DFT results

When Zr replacing Sc (Zr_Sc) in orthorhombic YScO₃ in Ibca (8c site (0.46, 0, 0.25), most favorable growth conditions for this defect) is calculated with r2SCAN with HSE06 band edges, the formation energy (EF = Eg/2) is -1.60 eV.

We ran LDA on tetragonal BaCuAlSi₂ in I-4m2 ([001] axis strained uniaxially by +0.8%) (remark: without LO-TO splitting) and found that its highest phonon wavenumber at q = 0 (without LO–TO splitting) is 366 cm-1.

When Eu2(C4O4)2(C2O4)·4H2O in P21/c is calculated with r2SCAN+rVV10, the magnetic moment per atom is 0.17 Bohr magnetons per atom.

When orthorhombic RbSr₂SbO₅ in Immm is calculated with r2SCAN, the V/N is 16.1 Å³ per atom.

We ran r2SCAN on a (001)-oriented monoclinic Ca₂(O₂)F₂ surface in C2/m (top layer F, then Ca, from the bulk band edges) and found that its CBM depth below vacuum is 1.28 eV.

When monoclinic Fe₂Ti₂O₇ in C2/m is calculated with r2SCAN+U, the n-type DOS effective mass is 14 m_e, the effective density of states in the conduction band at room temperature is 1.3e+21 per cm³, the energy difference from the first conduction band to the next with the same spin is 0.00 eV, the effective mass of a hole (m*h) is 1.7 m_e, the mh* (DOS) is 1.9 m_e and the VB effective density of states at room temperature is 6.5e+19 per cm³.

When tetragonal RhPt₂Cu in P4/mmm is calculated with r2SCAN + spin-orbit coupling, the magnetization due to electron spin is 0.39 T.

We ran r2SCAN+rVV10 on rhombohedral CuPt₃O₈ in R-3m (T = 600 K) (remark: metallic, and in good metals electrons carry most of the heat; the lattice part leaves out scattering by electrons, so may be too high) and found that its κL,a is 26 W/(m K), its phonon thermal conductivity along b is 26 W/(m K) and its κph ∥ c is 2.2 W/(m K).

When CoSn2 in I4/mcm (-1.2% uniaxial strain along [100]) is calculated with PBEsol, the lowest zone-center optical phonon frequency (negative if imaginary) is 104.9 cm-1.

When Hf3NbZn12 in P4/mmm is calculated with r2SCAN, the ε2^inter(0.5 eV) is 43, the ε2^inter(0.75 eV) is 29, the ε2^inter(1 eV) is 25, the ε2^inter(1.25 eV) is 25, the ε2^inter(1.5 eV) is 20 and the ε2^inter(2 eV) is 12.

We ran r2SCAN on Ca4Au3Al in Pmm2 and found that its unscreened intraband plasma energy is 3.74 eV, its minimum unscreened ħω_p over polarizations is 2.87 eV, its lowest plasmon excitation energy is 8.79 eV, its negative of the ratio of the real to the imaginary part of the permittivity at 633 nm is 1.0, its absorptance averaged over the solar spectrum in the opaque limit is 35 % and its visible transmittance T_vis at a film thickness of 10 nm is 50 %.

When a (010)-oriented monoclinic MgPt₂Si₂ surface in C2/m (10.3 Å thick film) is calculated with r2SCAN, the specific surface energy is 2.07 J/m^2.

When tetragonal LiSiBO₄ in I-4 is calculated with r2SCAN+rVV10, the magnetic moment per atom is 0.00 Bohr magnetons per atom.

We ran r2SCAN + spin-orbit coupling on hexagonal Y₂Co₁₂B₇ in P-6 and found that its magnetocrystalline anisotropy energy is -0.16 meV per magnetic atom and its magnetization due to electron spin is 0.11 T.

We ran r2SCAN+rVV10 on RbK2Br3 in P-3m1 and found that its average phonon frequency of the Rb atoms is 76 cm-1, its average phonon frequency of the K atoms is 112 cm-1 and its average phonon frequency of the Br atoms is 76 cm-1.

When BaSnO3 (Pm-3m) is measured, the band gap is 3.1 eV (perovskite). We ran G₀W₀@r2SCAN on cubic BaSnO₃ in Pm-3m (against: InP) and found that its calculated G₀W₀ gap is 2.97 eV.

When orthorhombic ordered Ta₁.₅Nb₀.₅Co in Fmm2 is calculated with r2SCAN, the stiffness matrix element C44 is 79.7 GPa, the stiffness matrix element C55 is 78.0 GPa and the stiffness matrix element C66 is 81.5 GPa.

When orthorhombic Tm₆Fe₂Cd in Immm is calculated with r2SCAN, the incompressibility is 56 GPa.

We ran HSE06 on tetragonal La₂MgAu₄Sn₃ in P-4m2 and found that its calculated bandgap energy is 0.00 eV.

When orthorhombic Y₃Au₂Zn₂Si₄ in Immm is calculated with r2SCAN, the stiffness matrix element C11 is 152 GPa, the stiffness matrix element C12 is 60.4 GPa, the stiffness matrix element C13 is 54.7 GPa, the stiffness matrix element C22 is 199 GPa, the stiffness matrix element C23 is 83.3 GPa and the stiffness matrix element C33 is 210 GPa.

We ran r2SCAN+D3(BJ) on C6H4S4 in P-1 (at 1 GPa) and found that its lowest zone-center optical phonon frequency (negative if imaginary) is 29.33 cm-1.

When the SrS₂(001)/cubic CdSe(100) heterojunction is calculated with r2SCAN+rVV10 with HSE06 band edges, the band offset VBM(SrS₂) − VBM(CdSe) is 1.05 eV and the band offset CBM(SrS₂) − CBM(CdSe) is 2.04 eV.

When rhombohedral CaTiAs₂ in R-3m is calculated with r2SCAN, the Ca-site Vzz is -0.13 ×10²¹ V/m², the ηQ(Ca) is 0.00, the Ca quadrupolar coupling constant CQ (absolute value) is 0.128 MHz, the frequency of the uppermost Ca NQR line is 0.028 MHz, the Ti-site Vzz is -1.42 ×10²¹ V/m² and the ηQ(Ti) is 0.00.

We ran r2SCAN + spin-orbit coupling on hole carriers in orthorhombic ordered Mg₀.₇₅Zn₀.₂₅O in Pmmm and found that its max. power factor/τ (T = 300 K) is 14 ×10¹⁰ W/(m K² s), its max. power factor/τ (T = 600 K) is 39 ×10¹⁰ W/(m K² s) and its max. power factor/τ (T = 900 K) is 59 ×10¹⁰ W/(m K² s).

When monoclinic Ni₂Cu₄SnSb₇ in Pm is calculated with MACE-MPA-0 (machine-learned potential), the V/N is 20.8 Å³ per atom.

We ran HSE06 on Cd5SnS5Se in Pm and found that its calculated bandgap energy is 0.00 eV.

When RbCdAuS2 in Pcca (at 300 K) is calculated with r2SCAN+rVV10, the κL,a is 0.54 W/(m K), the phonon thermal conductivity along b is 0.67 W/(m K) and the κph ∥ c is 0.59 W/(m K).

We ran HSE06 on SrCaNi(PO4)2 in P-1 and found that its magnitude of the largest Ni magnetic moment within atomic spheres is 1.72 μ_B.

When Tl2WCl6 in I4/mmm is calculated with HSE06, the calculated minimum direct band gap is 1.34 eV.

We ran r2SCAN on nitratine (NaNO₃) in R-3c and found that its nitrogen 2p occupation number per atom is 1.8, its occupied N 2p band center relative to the valence band maximum is -7.65 eV, its oxygen 2p occupation number per atom is 4.5 and its occupied O 2p band center relative to the valence band maximum is -3.01 eV.

When tetragonal Sr₂Ag₃AlGe₄ in P-4m2 is calculated with r2SCAN, the CIE L* is 72, the CIELAB a* is 4, the b* value is -5 and the chroma C* is 7.

When Sb replacing Au (Sb_Au) in monoclinic TiAu₄ in C2/m (substituted fraction x = 1/24) is calculated with PBEsol, the substitution energy is 1.46 eV.